DFT results

Compound, Space group, Functional, Result
rhombohedral H2KPtRb, "R3m, No. 160", MACE-MPA-0+D3(BJ) (machine-learned potential), "unit cell volume (hexagonal axes, Z = 3) 378.9 Å³"
orthorhombic NbPSe4, "Cmmm, No. 65", GGA-PBEsol, volume of the unit cell 274.9 Å³; number of atoms in the cell 12
hexagonal CoIn2Ir3Ni, "P63/mmc, No. 194", r²SCAN, unit cell volume (Z = 2) 233.1 Å³
Ba3Pd4In2, C2/m, r²SCAN, conventional cell volume 493.2 Å³; number of formula units Z 2
spinel S4Sc2Zn, -, vdW-DF3-opt2, unit cell volume (56 atoms) 1142 Å³
inverse perovskite Ca3OSn, -, r²SCAN+D3(BJ), volume of the unit cell (5 atoms) 110.4 Å³; volume per atom 22.08 Å³
tetragonal AlBa4GaO2Sr2, "I4/mmm, No. 139", HSE, cell volume V 618.0 Å³; number of atoms in the cell 20; volume per atom 30.90 Å³
monoclinic As5MoTi2, "Cm, No. 8", r²SCAN+rVV10, cell volume (32 atoms) 559.7 Å³
trigonal Ag3CuF6, "P-3m1, No. 164", r²SCAN, unit cell volume (Z = 1) 153.6 Å³
hexagonal CsSe3Ta, "P63mc, No. 186", PET-OMat-S (machine-learned potential), volume of the conventional unit cell 329.5 Å³; number of formula units Z 2
rhombohedral Hf3N5Ti2, "R-3m, No. 166", MACE-MPA-0 (machine-learned potential), unit cell volume (hexagonal axes) 326.6 Å³; number of formula units Z 3
monoclinic Fe4Hf7Ta4Ti, "C2/m, No. 12", r²SCAN, cell volume 563.1 Å³; number of atoms in the cell 32